Calculations on GaN4O4F7 (P1, No. 1) with r2SCAN+D4 yield a magnetic moment per atom of 0.00 μB/atom.
With r2SCAN meta-GGA, we obtain for IrGdGe2 (Immm, No. 71) a magnetic moment per atom of 0.00 μB/atom.
Calculations on CsCl-type LiHg (Pm-3m) with GGA-PBE yield a magnetic moment per atom of 0.00 μB/atom.
Calculations on AuNiRbF6 (I-4, No. 82) with r2SCAN+U yield a magnetic moment per atom of 0.00 μB/atom.
With GGA-PBEsol, we obtain for ReZr6Sb2 (P-62m, No. 189) a magnetic moment per atom of 0.00 μB/atom.
With r2SCAN+U, we obtain for VTiRb2Cl6 (P-3m1, No. 164) a magnetic moment per atom of 0.00 μB/atom.
With r2SCAN meta-GGA, we obtain for Th2CoIrSi2 (Cm) a magnetic moment per atom of 0.00 μB/atom.
With r2SCAN+rVV10, we obtain for MnNH3Te (P21/m, No. 11) a magnetic moment per atom of 0.00 μB/atom.
With r2SCAN+D4, we obtain for BiI3 (Cmcm) a magnetic moment per atom of 0.00 μB/atom.
Calculations on InCd2Y (Fm-3m, No. 225) with GGA-PBEsol yield a magnetic moment per atom of 0.00 μB/atom.
Calculations on ordered K0.5Na0.5ScO2 (R-3m, No. 166) with r2SCAN meta-GGA yield a magnetic moment per atom of 0.00 μB/atom.
Calculations on GaIBr2Cl2 (P2/c) with rev-vdW-DF2 yield a magnetic moment per atom of 0.00 μB/atom.
With r2SCAN meta-GGA, we obtain for hexagonal perovskite NiRbCl3 (uniaxial [0001] strain of -1%) a magnetic moment per atom of 0.40 μB/atom.
With r2SCAN+rVV10, we obtain for ZnCsPS4 (P21, No. 4) a magnetic moment per atom of 0.00 μB/atom.
Calculations on Na2KPO4 (P-1, No. 2) with r2SCAN+rVV10 yield a magnetic moment per atom of 0.00 μB/atom.
Calculations on BiIrTi (F-43m, No. 216) with r2SCAN+rVV10 yield a magnetic moment per atom of 0.00 μB/atom.
With r2SCAN+rVV10, we obtain for HfP2 (Pnma, No. 62) a magnetic moment per atom of 0.00 μB/atom.
With r2SCAN+rVV10, we obtain for Mg3Ba2SiAs2 (P63/mmc, No. 194) a magnetic moment per atom of 0.00 μB/atom.
With r2SCAN meta-GGA, we obtain for OsReThP2 (I-4m2, No. 119) a magnetic moment per atom of 0.00 μB/atom.
With HSE06 hybrid DFT, we obtain for AlPb2SbO6 (R3m, No. 160) a magnetic moment per atom of 0.00 μB/atom.
Calculations on PbBr2 (R-3m, No. 166) with vdW-DF-cx yield a magnetic moment per atom of 0.00 μB/atom.
With HSE06 hybrid DFT, we obtain for HfPbBa2O6 (R-3, No. 148) a magnetic moment per atom of 0.00 μB/atom.
With r2SCAN meta-GGA, we obtain for NaBF4 (I-4, No. 82) a magnetic moment per atom of 0.00 μB/atom.
Calculations on GaLiH4 (P21/c, No. 14) with r2SCAN+rVV10 yield a magnetic moment per atom of 0.00 μB/atom.